r2SCAN + SOC run on Ra2NF (R-3m, #166) finished: SOC-induced valence-band spin splitting = 0.00 meV, linear-in-k valence-band spin-splitting parameter = 0.00 eV Å, conduction-band spin splitting = 0.00 meV, k-linear conduction-band spin-splitting coefficient = 0.00 eV Å
r2SCAN + SOC run on C48H20Cl4 (P-1, #2) finished: SOC-induced valence-band spin splitting = 0.00 meV, linear-in-k valence-band spin-splitting parameter = 0.00 eV Å, conduction-band spin splitting = 0.00 meV, k-linear conduction-band spin-splitting coefficient = 0.00 eV Å
r2SCAN + SOC run on AgHgSI (P2_12_12_1, #19) finished: SOC-induced valence-band spin splitting = 30 meV, linear-in-k valence-band spin-splitting parameter = 0.25 eV Å, conduction-band spin splitting = 0.00 meV
r2SCAN + SOC run on C13H17BrCl2N2OPtS (P-1) finished: SOC-induced valence-band spin splitting = 0.00 meV, linear-in-k valence-band spin-splitting parameter = 0.00 eV Å, conduction-band spin splitting = 0.00 meV, k-linear conduction-band spin-splitting coefficient = 0.00 eV Å
r2SCAN + SOC run on K2SrBr4 (Pbam, #55) finished: SOC-induced valence-band spin splitting = 0.00 meV, linear-in-k valence-band spin-splitting parameter = 0.00 eV Å, conduction-band spin splitting = 0.00 meV, k-linear conduction-band spin-splitting coefficient = 0.00 eV Å
r2SCAN + SOC run on ZrTe6Cl6 (Pbcm, #57) finished: SOC-induced valence-band spin splitting = 0.00 meV, linear-in-k valence-band spin-splitting parameter = 0.00 eV Å, conduction-band spin splitting = 0.00 meV, k-linear conduction-band spin-splitting coefficient = 0.00 eV Å
r2SCAN + SOC run on C6H6AgLiN4 (P21/c) finished: SOC-induced valence-band spin splitting = 0.00 meV, linear-in-k valence-band spin-splitting parameter = 0.00 eV Å, conduction-band spin splitting = 0.00 meV, k-linear conduction-band spin-splitting coefficient = 0.00 eV Å
r2SCAN + SOC run on Cs3K(SeO3)2 (P-3m1) finished: SOC-induced valence-band spin splitting = 0.00 meV, linear-in-k valence-band spin-splitting parameter = 0.00 eV Å, conduction-band spin splitting = 0.00 meV, k-linear conduction-band spin-splitting coefficient = 0.00 eV Å
r2SCAN + SOC run on C12H13N3O2S (P-1, #2) finished: SOC-induced valence-band spin splitting = 0.00 meV, linear-in-k valence-band spin-splitting parameter = 0.00 eV Å, conduction-band spin splitting = 0.00 meV, k-linear conduction-band spin-splitting coefficient = 0.00 eV Å
r2SCAN + SOC run on CsRb2MgF5 (Immm, #71) finished: SOC-induced valence-band spin splitting = 0.00 meV, linear-in-k valence-band spin-splitting parameter = 0.00 eV Å, conduction-band spin splitting = 0.00 meV, k-linear conduction-band spin-splitting coefficient = 0.00 eV Å
r2SCAN + SOC run on PbZnF6 (R-3, #148) finished: SOC-induced valence-band spin splitting = 0.00 meV, linear-in-k valence-band spin-splitting parameter = 0.00 eV Å, conduction-band spin splitting = 0.00 meV, k-linear conduction-band spin-splitting coefficient = 0.00 eV Å
r2SCAN + SOC run on KTaTeO6 (P-31c, #163) finished: SOC-induced valence-band spin splitting = 0.00 meV, linear-in-k valence-band spin-splitting parameter = 0.00 eV Å, conduction-band spin splitting = 0.00 meV, k-linear conduction-band spin-splitting coefficient = 0.00 eV Å